First-principles data

Calculations on Nd4S3Zn [I4/mmm, No. 139] with r2SCAN yield a G of 46 GPa and a modulus of elasticity of 116 GPa.
Calculations on Ru4Sc3Th [R-3m, No. 166] with r2SCAN yield a G of 65 GPa and a modulus of elasticity of 171 GPa.
With r2SCAN, we obtain for Ag4Al2Zn3 [P-1, No. 2] a G of 44.2 GPa, a modulus of elasticity of 116 GPa, a Poisson's ratio of 0.32, a mass per unit volume of 8.02 g/cm^3, a bulk modulus of elasticity of 105 GPa and a universal elastic anisotropy index of 0.31.
With r²SCAN+rVV10, we obtain for GaScTe2 [R-3m, No. 166] a G of 29.9 GPa, a modulus of elasticity of 71.3 GPa, a Poisson's ratio of 0.19, a mass per unit volume of 5.56 g/cm^3, a bulk modulus of elasticity of 38.4 GPa and a universal elastic anisotropy index of 1.3.
With r²SCAN+rVV10, we obtain for YGaTe2 [R-3m] a G of 26.1 GPa, a modulus of elasticity of 62.8 GPa, a Poisson's ratio of 0.20, a mass per unit volume of 5.60 g/cm^3, a bulk modulus of elasticity of 35.3 GPa and a universal elastic anisotropy index of 1.5.
With PBEsol, we obtain for LaGe [Pnma] a G of 40 GPa and a modulus of elasticity of 101 GPa.
With r2SCAN, we obtain for Ca4YO5 [I4/m] a G of 86 GPa and a modulus of elasticity of 209 GPa.
With r2SCAN, we obtain for Al3Mn [Cmcm, No. 63] a G of 58 GPa and a modulus of elasticity of 145 GPa.
Calculations on La3Si3Zn [Cmcm, No. 63] with r2SCAN yield a G of 32 GPa and a modulus of elasticity of 82 GPa.
With r²SCAN+rVV10, we obtain for Se3Ta [P2_1/m, No. 11] a G of 28.6 GPa, a modulus of elasticity of 71.1 GPa, a Poisson's ratio of 0.24, a mass per unit volume of 8.00 g/cm^3, a bulk modulus of elasticity of 41.4 GPa and a universal elastic anisotropy index of 2.3.
With r2SCAN, we obtain for Au6Ga4La [P-6m2, No. 187] a G of 29 GPa and a modulus of elasticity of 79 GPa.
Calculations on Al3H12LiMg [P2_1/c, No. 14] with r2SCAN yield a G of 10.1 GPa, a modulus of elasticity of 23.6 GPa, a Poisson's ratio of 0.16, a mass per unit volume of 0.99 g/cm^3, a bulk modulus of elasticity of 10.7 GPa and a universal elastic anisotropy index of 0.44.